Calculated properties

r2SCAN gives MoRh2Cu (P21/m) a volume of 13.6 Å³/atom.